At the r2SCAN meta-GGA level, Cs4AgAuBi2 (space group C2/m) shows a unit cell volume of 710.6 Å³ and a number of atoms in the cell of 16. At the HSE06 hybrid DFT level, CsNaMnTe₂ (space group I4̄m2, no. 119) shows a unit cell volume (10 atoms) of 364.9 Å³. At the r2SCAN+U level, double perovskite La₂CoPtO₆ shows a volume of the unit cell (20 atoms) of 252.6 Å³ and a volume per atom of 12.63 Å³. According to CHGNet 0.3.0+D3(BJ) (machine-learned potential), GaS (space group P-6m2) has a conventional cell volume (8 atoms) of 165.5 Å³. According to r2SCAN+rVV10, CsVPS₅ (space group P1̄, no. 2) has a volume of the conventional unit cell of 410.9 Å³, a number of atoms in the cell of 16 and a volume per atom of 25.68 Å³. According to vdW-DF-cx, TiCl₄ (titanic chloride) (space group P2/c, no. 13) has a unit-cell volume (Z = 2) of 246.7 Å³ and a volume per atom of 24.67 Å³. At the r2SCAN meta-GGA level, Mg2FeIr5B2 (space group P4/mbm) shows a unit cell volume of 256.6 Å³, a number of atoms in the cell of 20 and a volume per atom of 12.83 Å³. According to HSE06 hybrid DFT, ZnCd₄S₂Se₃ (space group R3m, no. 160) has a unit-cell volume (hexagonal axes) of 792.0 Å³ and a number of formula units Z of 3. At the rMS-RPBEl level, Pt2AgZn (space group P4/mmm) shows a unit cell volume of 60.11 Å³ and a number of atoms in the cell of 4. According to MACE-MPA-0 (machine-learned potential), BaRh₂Sn (space group R3̄m, no. 166) has a cell volume V (hexagonal axes) of 312.6 Å³, a number of formula units Z of 3 and a volume per atom of 26.05 Å³. At the r2SCAN+rVV10 level, LiAlTe₂ (lithium aluminum ditelluride) (space group Pna2₁, no. 33) shows a unit cell volume (Z = 4) of 476.0 Å³. At the r2SCAN meta-GGA level, LiZnPS₄ (lithium zinc thiophosphate) (space group I4̄, no. 82) shows a volume of the conventional unit cell of 282.2 Å³ and a number of atoms in the cell of 14. At the r2SCAN meta-GGA level, VO2(M1) (space group P21/c) shows a volume of the conventional unit cell of 116.8 Å³ and a number of formula units Z of 4. At the r2SCAN+rVV10 level, Cs3Ca2Cl7 (space group I4/mmm) shows a volume of the unit cell of 794.6 Å³ and a number of atoms in the cell of 24. At the rigid-ion Morse (force field) level, SnSi₃O₈ (space group Pmmm, no. 47) shows a unit-cell volume of 110.6 Å³, a number of formula units Z of 1 and a volume per atom of 9.220 Å³. According to MACE-MPA-0 (machine-learned potential), Mg2SeTe (space group R3m) has a unit cell volume (hexagonal axes) of 367.2 Å³ and a number of formula units Z of 3.